C19H12F6O (Pc, monoclinic)
functional: r2SCAN+rVV10
Bader partial charge averaged over C sites: 0.23 e
Bader partial charge averaged over H sites: 0.08 e
Bader partial charge averaged over O sites: -1.18 e
Bader partial charge averaged over F sites: -0.68 e

BaYb2CoO5 (Pnma, orthorhombic)
functional: r2SCAN+U
Bader partial charge averaged over Ba sites: 1.54 e
Bader partial charge averaged over Yb sites: 2.09 e
Bader partial charge averaged over Co sites: 1.27 e
Bader partial charge averaged over O sites: -1.40 e

Ru2SbTe3 (Pm, monoclinic)
functional: r²SCAN
Bader partial charge averaged over Ru sites: -0.18 e
Bader partial charge averaged over Sb sites: 0.34 e
Bader partial charge averaged over Te sites: 0.01 e

MgPd4Ag4 (I4/mmm, tetragonal)
functional: r²SCAN
Bader partial charge averaged over Mg sites: 1.60 e
Bader partial charge averaged over Pd sites: -0.29 e
Bader partial charge averaged over Ag sites: -0.11 e

Cs3In2I5Br2 (I4/mmm, tetragonal)
functional: r2SCAN+rVV10
Bader partial charge averaged over Cs sites: 0.86 e
Bader partial charge averaged over In sites: 0.94 e
Bader partial charge averaged over I sites: -0.59 e
Bader partial charge averaged over Br sites: -0.75 e

AgIn2AsSe2 (I-4m2)
functional: r2SCAN+rVV10
Bader partial charge averaged over Ag sites: 0.32 e
Bader partial charge averaged over In sites: 0.99 e
Bader partial charge averaged over As sites: -0.83 e
Bader partial charge averaged over Se sites: -0.74 e

Ba16Re6O37 (C2/m, monoclinic)
functional: r²SCAN
Bader partial charge averaged over Ba sites: 1.61 e
Bader partial charge averaged over Re sites: 3.10 e
Bader partial charge averaged over O sites: -1.20 e

Ti2CrIr2PdAl2 (P-4m2, tetragonal)
functional: r²SCAN
Bader partial charge averaged over Ti sites: 1.45 e
Bader partial charge averaged over Cr sites: 0.06 e
Bader partial charge averaged over Ir sites: -2.78 e
Bader partial charge averaged over Pd sites: -1.10 e
Bader partial charge averaged over Al sites: 1.85 e